DFT results

Task: estimate the DFT-r2SCAN result for FeAl (Cmmm).
Answer: nearest neighbours (Fe–Fe) 2.52 Å and nearest neighbours (Fe–Al) 2.55 Å

Task: estimate the DFT-r2SCAN result for a self-trapped hole in NH4ScAs2O7 (P21/c) (remark: The perfect crystal gains by a distortion that a defect or a carrier set off in another calculation, so it is probably unstable at 0 K, and these numbers are for the undistorted form).
Answer: trapping energy 0.95 eV, level above valence band 2.39 eV and distortion energy 1.44 eV

Task: estimate the HSE06+D3 result for a 2D form of TiP2S6 (R3) (2-layer stack).
Answer: theoretical band gap 2.32 eV

Task: estimate the r2SCAN+rVV10 result for Ca2GeO4 (101)/hexagonal CdS (10-10).
Answer: work of separation 1.02 J/m², shortest distance across 2.21 Å and interface dipole -2.78 eV

Experimentally, SnS2 (berndtite, P-3m1) has a bulk modulus of 29 GPa (single crystal, isothermal, linear P-V fit to 5 GPa, static compression).
Task: estimate the r2SCAN+rVV10 result for SnS2 (I-42d).
Answer: bulk modulus 19 GPa

Q: What does DFT-r2SCAN give for NaMoO2(AsO4) (Pca21)?
A: The electrons per atom (filled shells, O 2p) is 4.8 and the band centre from the valence band top (filled shells, O 2p) is -2.20 eV.

Experimentally, Mn2As (P4/nmm) has an ordered moment of 3.7 μB (Cu2Sb (C38) type, for Mn, 298 K, A site, neutron diffraction).
Task: estimate the DFT-PBEsol result for Mn2As (P4/nmm).
Answer: density of states within about 0.2 eV of the Fermi level 0.614 states/eV per atom, spin polarisation near the Fermi level -27.90 % and largest spin moment on one atom 2.880 μB

Q: What does r2SCAN+rVV10 give for Na2CaI2Br2 (C2/m)?
A: The field gradient Vzz (Br) is -8.73 ×10²¹ V/m², the field gradient's asymmetry (Br) is 0.17, the quadrupole coupling size (Br) is 65.1 MHz and the highest NQR line (Br) is 32.7 MHz.

Task: estimate the r2SCAN+rVV10 result for Rb2U2HfTe6 (C2/m).
Answer: field gradient Vzz (Rb) -3.12 ×10²¹ V/m², field gradient's asymmetry (Rb) 0.29, quadrupole coupling size (Rb) 10.1 MHz, highest NQR line (Rb) 5.10 MHz, field gradient Vzz (Hf) -4.90 ×10²¹ V/m² and field gradient's asymmetry (Hf) 0.32

Q: What does DFT-r2SCAN give for WMo7 (R-3m)?
A: The mean Bader basin volume (W) is 16.9 Å³ and the mean Bader basin volume (Mo) is 15.5 Å³.

Q: What does DFT-r2SCAN give for RhIr (C2/m)?
A: The states at the Fermi level per eV per atom of its element (Rh 4d) is 1.36 and the states at the Fermi level per eV per atom of its element (Ir 5d) is 1.07.

Task: estimate the r2SCAN + spin-orbit coupling result for positive charge carriers (holes) in ScIn3S6 (R3).
Answer: highest power factor over relaxation time (300 K) 17 ×10¹⁰ W/(m K² s), highest power factor over relaxation time (600 K) 39 ×10¹⁰ W/(m K² s) and highest power factor over relaxation time (900 K) 49 ×10¹⁰ W/(m K² s)

Q: What does DFT-r2SCAN give for the (11-1) facet of Ag2Al2TeSe3 (C2)?
A: The surface energy is 0.37 J/m2.

Task: estimate the DFT-HSE06 result for ScPdCu (Cmcm) (remark: doubtful: it includes the strain energy of another functional's geometry).
Answer: formation energy -0.68 eV/atom

Q: What does DFT-r2SCAN give for ScGa3 (P63/mmc)?
A: The absorption of a small sphere in water (400 to 700 nm) is 9.0 μm²/μm³ and the absorption of a small sphere in water (700 to 1350 nm) is 3.1 μm²/μm³.

Task: estimate the DFT-r2SCAN result for phosphorus on the tin site in amorphous Sn33.33O66.67 (at.%) (avg. over sites) (remark: the same calculation in HSE06 failed its lab check; a learned potential made the glass; only 2 of 6 sites gave a value).
Answer: transition level above valence band (+1/-1) 1.88 eV

Q: What does strained cells' levels (r2SCAN, without spin-orbit coupling) give for BaAgScTe3 (Cmcm) (temperature: 600, bands: hse06, carriers: electrons, doping: 19)?
A: The electrons' deformation potential is 0.8 eV.

Task: estimate the DFT-r2SCAN result for Hf5Pd9P7 (Amm2).
Answer: reflectance (450 nm) 43 %, reflectance (550 nm) 47 %, reflectance (633 nm) 50 % and reflectance (650 nm) 50 %

Q: What does HSEsol give for CuHg(SeO3)2 (P21/c)?
A: The spin moment of Cu is 0.75 μB.

Q: What does DFT-r2SCAN give for Ta6Mo5Ir (Immm)?
A: The formation energy is -0.34 eV/atom.

Q: What does DFT-HSE06 give for nitrogen on the oxygen site in zircon-type HfSiO4?
A: The transition level above valence band (0/-1) is 2.57 eV and the transition level below conduction band (0/-1) is 4.67 eV.

Task: estimate the DFT-HSE06 result for BaEuWO5 (Pnma).
Answer: theoretical band gap 1.26 eV

Q: What does PET-OMAD-S (machine-learned potential) give for Au5Sn (R32) (at 10 gigapascals)?
A: The lowest optical phonon at the zone centre (negative if imaginary) is 47.45 cm⁻¹.

Q: What does r2SCAN + spin-orbit coupling give for KTlZnCl6 (P312)?
A: The valence spin splitting is 8 meV, the valence spin splitting coefficient α is 0.06 eV Å and the conduction spin splitting is 0.00 meV.

Task: estimate the DFT-r2SCAN result for LaAl5 (P6/mmm).
Answer: unscreened plasma energy of free electrons 6.04 eV, least unscreened plasma energy over polarisations 5.67 eV, lowest plasmon 13.59 eV, plasmonic quality −ε1/ε2 at 633 nm 0.52, sunlight absorbed by an opaque piece 27 % and daylight through a 10 nm film 14 %

Q: What does DFT-PBEsol give for LaLu3O4F4 (Imm2)?
A: The lowest optical phonon at the zone centre (negative if imaginary) is 35.71 cm⁻¹, the mean electronic relative permittivity is 3.799 and the long-wavelength refractive index (mean over directions) is 1.949.

Task: estimate the r2SCAN+D3(BJ) result for SrHe2TiF6 (Fm-3m) (remark: without LO-TO splitting).
Answer: highest zone-center phonon 646 cm-1

Q: What does r2SCAN+rVV10 give for Ba8Sb5Te (I-4)?
A: The resistivity times mean free path along worst axis is 66.7 ×10⁻¹⁶ Ω m².

Measurements on Na2Ti6O13 (C2/m) find a band gap of 3.5 eV (powder).
Q: What does PBE0 give for Na2Ti6O13 (C2/m) (on the r2SCAN structure)?
A: The theoretical band gap is 5.41 eV.

Q: What does DFT-r2SCAN give for SrMnPF (P4/nmm)?
A: The mean Bader basin volume (Sr) is 17.3 Å³, the mean Bader basin volume (Mn) is 13.0 Å³, the mean Bader basin volume (P) is 28.7 Å³ and the mean Bader basin volume (F) is 14.1 Å³.

Task: estimate the DFT-r2SCAN result for Li2Au (Pnma).
Answer: resistivity times mean free path along worst axis 18.1 ×10⁻¹⁶ Ω m²

Task: estimate the PET-OMAD-S (machine-learned potential) result for MgHfGa2 (P4/mmm).
Answer: lowest optical phonon at the zone centre (negative if imaginary) 120.9 cm⁻¹